LDA predicts that BiSe2Ti (P-6m2) has a conventional cell volume (4 atoms) of 91.29 Å³ and a volume per atom of 22.82 Å³.

AM05 predicts that CNRuW (P63mc) has a cell volume V (8 atoms) of 81.23 Å³ and a volume per atom of 10.15 Å³.

PET-OMAD-S (machine-learned potential) gives C2TaW (P-6) a volume of the unit cell (Z = 3) of 137.3 Å³.

PET-OMAD-S+D3(BJ) (machine-learned potential) predicts that Al2As6GaIn3 (P-4m2) has a cell volume V of 295.7 Å³ and a number of formula units Z of 1.

PBE gives F6PdPt (R-3) a volume of the unit cell (hexagonal axes) of 345.8 Å³ and a number of atoms in the cell of 24.

r²SCAN predicts that AlGaPt2Ta2 (Pm) has a unit cell volume of 437.8 Å³ and a number of formula units Z of 4.

MACE-MPA-0 (machine-learned potential) predicts that HoPtSi (Pnma) has a cell volume V (Z = 4) of 223.2 Å³.

r²SCAN gives SrCN2 (Pnnm) a volume of the conventional unit cell of 403.9 Å³ and a number of atoms in the cell of 24.

r2SCAN+rVV10 gives baria (BaO) (Pm-3n) a cell volume V (Z = 6) of 386.2 Å³.

r2SCAN+rVV10 predicts that CsMo3Te3 (P63/m) has a cell volume V (14 atoms) of 409.2 Å³.

PBEsol predicts that BaSrMgS2I2 (Cmcm) has a cell volume V of 831.0 Å³ and a number of atoms in the cell of 28.

B3LYP gives PbPd3 (Pm-3m) a conventional cell volume of 71.76 Å³ and a number of formula units Z of 1.

r²SCAN predicts that AsBaO3 (Fm-3m) has a volume of the unit cell of 522.7 Å³ and a number of atoms in the cell of 40.

PBEsol predicts that titanium(IV) oxide (TiO2) (P42/nmc) has a unit-cell volume of 58.01 Å³ and a number of formula units Z of 2.

PBE+D3(BJ) predicts that Cu2Ga2Se3Te (R3m) has a unit-cell volume (hexagonal axes, 24 atoms) of 539.4 Å³.

r²SCAN gives CsMgIrCl6 (P312) a unit cell volume of 271.3 Å³ and a number of atoms in the cell of 9.

r²SCAN predicts that PtSr3Te4 (C2/m) has a volume of the unit cell (Z = 20) of 5530 Å³.

r2SCAN+rVV10 gives TlBiSe2 (R-3m) a cell volume V (hexagonal axes) of 353.8 Å³, a number of formula units Z of 3 and a volume per atom of 29.48 Å³.

r2SCAN+rVV10 predicts that SbAsSe4 (P21/c) has a cell volume (Z = 4) of 645.1 Å³ and a volume per atom of 26.88 Å³.

r2SCAN+rVV10 gives AlCu2InS4 (I-4) a conventional cell volume of 311.8 Å³ and a number of formula units Z of 2.

PBEsol predicts that ordered Hg3P0.5As1.5 (R-3m) (remark: doubtful) has a volume of the conventional unit cell (hexagonal axes, 30 atoms) of 773.9 Å³ and a volume per atom of 25.80 Å³.

r2SCAN+rVV10 predicts that Al2B4N5P (Cm) has a conventional cell volume of 245.0 Å³ and a number of formula units Z of 2.

r²SCAN predicts that Ca2NaS4Sb (Fmm2) has a unit cell volume (32 atoms) of 750.1 Å³ and a volume per atom of 23.44 Å³.

PBEsol gives B2GaInP3Sb (Cm) a unit-cell volume of 286.6 Å³, a number of atoms in the cell of 16 and a volume per atom of 17.91 Å³.